{"compound": "PdPtBe4 intermetallic", "space_group": "P4/mmm, tetragonal", "method": "r2SCAN", "cell volume V (6 atoms) [Å³]": 62.04, "volume per atom [Å³]": 10.34}
{"compound": "Tl3Tm2ScTe6 (thallium thulium scandium telluride)", "space_group": "C2/m, monoclinic", "method": "r²SCAN+rVV10", "cell volume [Å³]": 780.7, "number of atoms in the cell": 24, "volume per atom [Å³]": 32.53}
{"compound": "Nb8Co3Cu intermetallic", "space_group": "C222, orthorhombic", "method": "PBEsol", "cell volume [Å³]": 365.0, "number of atoms in the cell": 24, "volume per atom [Å³]": 15.21}
{"compound": "KC8 (potassium carbide)", "space_group": "Pmmm, orthorhombic", "method": "r2SCAN", "unit cell volume (Z = 1) [Å³]": 112.7}
{"compound": "K2S2O5", "space_group": "P21/m", "method": "PBEsol", "volume of the conventional unit cell (18 atoms) [Å³]": 318.9, "volume per atom [Å³]": 17.72}
{"compound": "SnO (tin oxide)", "space_group": "Pmn21, orthorhombic", "method": "r²SCAN+rVV10", "unit-cell volume (4 atoms) [Å³]": 75.56}
{"compound": "ScIrAl2 intermetallic", "space_group": "Cmcm, orthorhombic", "method": "PBEsol", "cell volume V [Å³]": 271.8, "number of atoms in the cell": 16, "volume per atom [Å³]": 16.99}
{"compound": "RbK5Cl6", "space_group": "C2/m", "method": "r²SCAN+rVV10", "unit cell volume (24 atoms) [Å³]": 745.9}
{"compound": "Rb3TaSeTe3", "space_group": "R3m, rhombohedral", "method": "PBEsol", "unit cell volume (hexagonal axes, 24 atoms) [Å³]": 956.3}
{"compound": "Tl2TaO4 (thallium tantalum oxide)", "space_group": "I4/mmm, tetragonal", "method": "r2SCAN", "unit cell volume [Å³]": 216.4, "number of atoms in the cell": 14, "volume per atom [Å³]": 15.46}
{"compound": "K6Au2Si5Ge3", "space_group": "Pm, monoclinic", "method": "r2SCAN", "conventional cell volume [Å³]": 474.6, "number of formula units Z": 1}
{"compound": "CdScAsSe", "space_group": "R3m, rhombohedral", "method": "r2SCAN", "unit cell volume (hexagonal axes, Z = 3) [Å³]": 342.3}